Calculated properties

compound  symmetry  method  dip position in the reflection spectrum [nm]  dip reflectivity R$_{dip}$ [%]
BaHfSb2  R-3m  r2SCAN+rVV10  520  32
Ga$_{3}$IrScY$_{2}$Ge$_{2}$  No. 38  r2SCAN meta-GGA  560  49